Calculated properties

formula, space group, system, method, result
orthorhombic Au2O7Se2, "Pba2, orthorhombic", "N substitutional on O (NO), Wyckoff site 4c, atomic coordinates 0.12, 0.62, 0.36", hybrid DFT (HSE06), transition level above valence band (0/-1) 2.04 eV; transition level below conduction band (0/-1) 0.95 eV
CuSn(BO3)2, P-1, -, hybrid DFT (HSE06), computed least direct gap 4.01 eV; computed band gap with spin-orbit coupling 4.00 eV
orthorhombic ScSn2Y3, "Ibam, orthorhombic", -, DFT (r2SCAN), mean Bader basin volume (Y) 20.9 Å³; mean Bader basin volume (Sc) 16.3 Å³; mean Bader basin volume (Sn) 44.0 Å³
monoclinic O6Si2Zr, "C2/c, monoclinic", -, "MPB, on r2SCAN with the gap of HSE06", shortest wavelength at which a waveguide's dispersion is anomalous 666 nm
monoclinic Ag3BiCl7, "Cm, monoclinic", -, hybrid DFT (HSE06), computed band gap 0.89 eV
monoclinic K3Te6U2V, "C2/m, monoclinic", -, r2SCAN+rVV10, mean Bader charge (K) 0.79 e; mean Bader charge (U) 1.75 e; mean Bader charge (V) 1.14 e; mean Bader charge (Te) -1.17 e
BiCl3, P-31m, -, r2SCAN+rVV10, field gradient Vzz (Bi) 4.76 ×10²¹ V/m²; field gradient's asymmetry (Bi) 0.00; quadrupole coupling size (Bi) 48.5 MHz; highest NQR line (Bi) 8.09 MHz; field gradient Vzz (Cl) -10.4 ×10²¹ V/m²; field gradient's asymmetry (Cl) 0.17
orthorhombic La2S5Sn, "Pbam, orthorhombic", -, DFT (r2SCAN), gap slope with pressure -4.5 meV/GPa; computed gap slope with log volume 0.34 eV; computed least direct gap slope with log volume -0.01 eV; hydrostatic bulk modulus 76.8 GPa
monoclinic LiO8V3Zn2, "C2/m, monoclinic", (20-1) slab, r2SCAN+rVV10, surface semilocal electron affinity 3.22 eV; surface semilocal ionisation energy 3.81 eV
tetragonal ordered Ba0.5Sr0.5AgSF, "P4mm, tetragonal", -, r2SCAN shifted to the HSE06 gap, refractive index at long wavelengths 2.20; electronic permittivity 4.82; refractive index at 589 nm 2.33; birefringence at long wavelengths 0.022; birefringence at 589 nm 0.058; onset of direct absorption at 1 per μm 2.42 eV
YbCu4Ag, F-43m, -, DFT (r2SCAN), "electrons per atom (filled shells, Yb 5d) 2.5; band centre from the Fermi level (filled shells, Yb 5d) -3.36 eV; electrons per atom (filled shells, Yb 4f) 13.7; band centre from the Fermi level (filled shells, Yb 4f) -0.36 eV; electrons per atom (filled shells, Cu 3d) 9.8; band centre from the Fermi level (filled shells, Cu 3d) -3.17 eV"
orthorhombic C9GeSi8, "Imm2, orthorhombic", -, DFT (r2SCAN), volume 10.5 Å³ per atom